## film of Ni3Ge on ZnO (000-1)
r2SCAN meta-GGA results
interface energy per unit area: 1.61 J m⁻²

## film of YAu on 6H-SiC (000-1)
r2SCAN meta-GGA results
interface energy per unit area: 1.51 J m⁻²

## film of W on 6H-SiC (0001)
r2SCAN meta-GGA results
interface energy per unit area: 2.48 J m⁻²

## film of ZrBi on 4H-SiC (0001)
r2SCAN meta-GGA results
interface energy per unit area: 1.56 J m⁻²

## film of Sm on β-Ga2O3 (001)
r2SCAN meta-GGA results
interface energy per unit area: -7.13 J m⁻²

## MoRh3 on AlGaN2(000-1)
r2SCAN meta-GGA results
interface energy per unit area: 2.12 J m⁻²

## film of Ga on F-terminated diamond (111)
r2SCAN meta-GGA results
interface energy per unit area: -5.02 J m⁻²

## film of Cu on Si (001)
r2SCAN meta-GGA results
interface energy per unit area: 0.95 J m⁻²

## film of Zr3Au on 4H-SiC (000-1)
r2SCAN meta-GGA results
interface energy per unit area: 1.03 J m⁻²

## film of Ho on AlGaAs2 (110)
r2SCAN meta-GGA results
interface energy per unit area: -3.19 J m⁻²

## Nb3Ga2 on InAlP2(001)
r2SCAN meta-GGA results
interface energy per unit area: 0.83 J m⁻²

## film of Zr5Si3 on InAlP2 (110)
r2SCAN meta-GGA results
interface energy per unit area: 0.02 J m⁻²

## film of PdSn on Ge (111)
r2SCAN meta-GGA results
interface energy per unit area: 0.72 J m⁻²

## film of ScAl3 on 4H-SiC (0001)
r2SCAN meta-GGA results
interface energy per unit area: 1.50 J m⁻²

## film of ScGe on BP (001)
r2SCAN meta-GGA results
interface energy per unit area: 0.74 J m⁻²

## film of Zr2Si on Si (110), with interfacial In
r2SCAN meta-GGA results
interface energy per unit area: 0.81 J m⁻²